Simulation summary

formula	symmetry	functional	result
lutetium cobalt boride LuCo4B4	P4_2/nmc	DFT-r2SCAN	unit-cell volume (Z = 2) 169.0 Å³
La2Cu5Au intermetallic	Amm2	DFT-r2SCAN	unit-cell volume (16 atoms) 313.0 Å³; volume per atom 19.56 Å³
Sr3Mg2Au3Sn intermetallic	Amm2	DFT-r2SCAN	unit-cell volume (18 atoms) 475.2 Å³; volume per atom 26.40 Å³
ruthenium zinc phosphide Ru2ZnP	P4/mmm	vdW-DF2	unit-cell volume 57.20 Å³; number of atoms in the cell 4; volume per atom 14.30 Å³
potassium sodium tin oxide K2Na2SnO4	C2/m	WC	unit-cell volume 289.6 Å³; number of atoms in the cell 18
Li2SiN2	I-42d	DFT-r2SCAN	unit-cell volume 180.6 Å³; number of atoms in the cell 20
CdSb	Pbca	DFT-PBE	unit-cell volume (16 atoms) 483.7 Å³
beryllium tin fluoride Be2SnF8	Pbam	DFT-r2SCAN	unit-cell volume (Z = 2) 271.3 Å³
SrNiF6	R-3	PET-OMAD-S (machine-learned potential)	unit-cell volume (hexagonal axes) 328.6 Å³; number of atoms in the cell 24
TiBN2	Amm2	DFT-r2SCAN	unit-cell volume 1174 Å³; number of formula units Z 30
Ga2AlNSb2	Imm2	DFT-PBEsol	unit-cell volume 251.4 Å³; number of atoms in the cell 12; volume per atom 20.95 Å³
Er3Zn7Ga4 intermetallic	C2/m	DFT-r2SCAN	unit-cell volume (Z = 2) 484.4 Å³